1T-TaTe2 (space group P-3m1) / vdW-DF3-opt2 / unit cell volume: 79.77 Å³ / number of formula units Z: 1
3R-RhCuO2 / r2SCANh / unit-cell volume (hexagonal axes, Z = 3): 139.3 Å³
RuFe (space group Cm) / MACE-MPA-0 (machine-learned potential) / conventional cell volume: 152.6 Å³ / number of atoms in the cell: 12
ReMnPbBaO6 (space group Imm2) / r²SCAN / cell volume V (20 atoms): 272.6 Å³
MoNbS3 (space group P21/m) / r²SCAN / volume of the conventional unit cell: 173.5 Å³ / number of formula units Z: 2
Zr2ScN3 (space group Immm) / r²SCAN / unit-cell volume: 141.7 Å³ / number of formula units Z: 2
BiBr3 (space group P63/m) / r²SCAN / conventional cell volume: 292.5 Å³ / number of formula units Z: 2 / volume per atom: 36.56 Å³
C15 Cr2Nb (space group Fd-3m) / MACE-MPA-0 (machine-learned potential) / unit cell volume: 337.9 Å³ / number of formula units Z: 8
SrNaSeCl (space group R3m) / MS2 / unit-cell volume (hexagonal axes, 12 atoms): 337.2 Å³
Sn4InTe5 (space group R-3m) / r2SCAN+rVV10 / cell volume (hexagonal axes, Z = 3): 934.8 Å³
TmNd3Na4S8 (space group R-3m) / r²SCAN / cell volume (hexagonal axes, Z = 3): 1144 Å³
InScSr3Sb4 (space group Cm) / r²SCAN / unit cell volume: 628.2 Å³ / number of formula units Z: 2
CaP2O6 (space group C2/m) / r²SCAN / cell volume: 240.4 Å³ / number of atoms in the cell: 18 / volume per atom: 13.35 Å³
Ti3HfSi2Ge2 (space group Pm) / PBEsol / unit cell volume: 125.2 Å³ / number of formula units Z: 1
SiGe (space group Iba2) / PBEsol / unit-cell volume: 310.2 Å³ / number of atoms in the cell: 16
Ta (space group Im-3m) / PW91 / unit cell volume: 36.63 Å³ / number of atoms in the cell: 2
AlGaIn4N6 (space group P3m1) / PET-MAD-S 1.6 (machine-learned potential) / unit cell volume (Z = 1): 167.6 Å³
InTiNi2 (space group Fm-3m) / vdW-DF3-opt2 / unit cell volume (Z = 4): 224.3 Å³
AuScBaSe3 (space group P21/m) / r²SCAN / unit cell volume (12 atoms): 310.5 Å³ / volume per atom: 25.87 Å³
Sr5Te4Se (space group C2/m) / r²SCAN / cell volume: 725.8 Å³ / number of formula units Z: 2
CdTe / bond-order (force field) / conventional cell volume (Z = 4): 272.7 Å³ / volume per atom: 34.09 Å³
PNH2I2 (space group Cm) / rev-vdW-DF2 / unit cell volume (Z = 2): 294.6 Å³
MoV4C4 (space group I4/m) / PET-MAD-S 1.6 (machine-learned potential) / volume of the conventional unit cell: 182.7 Å³ / number of formula units Z: 2
rock-salt ZnS (space group Fm-3m) / LDA / unit-cell volume: 122.6 Å³ / number of formula units Z: 4
Ca2Cs2PAs (space group P4mm) / LDA / unit cell volume: 198.7 Å³ / number of atoms in the cell: 6
Fe8CuBa7As16O44 (space group Pm) / r2SCAN+U / conventional cell volume (Z = 1): 1221 Å³
Pb5S3Te2 (space group I4/mmm) / SevenNet-0 (machine-learned potential) / unit cell volume: 609.2 Å³ / number of atoms in the cell: 20 / volume per atom: 30.46 Å³
WNi3 (space group Pm-3m) / PBEsol / cell volume (Z = 1): 46.66 Å³
half-Heusler PtTiGe (space group F-43m) / LDA / unit-cell volume: 202.5 Å³ / number of formula units Z: 4 / volume per atom: 16.87 Å³
LaBiO3 (space group R3c) / HSE06 / unit cell volume (hexagonal axes, Z = 6): 529.7 Å³ / volume per atom: 17.66 Å³
InPS2 (space group R-3m) / PBEsol / cell volume V (hexagonal axes, Z = 3): 264.4 Å³
Sr2Ir (space group C2/m) / r²SCAN / unit cell volume: 382.3 Å³ / number of formula units Z: 4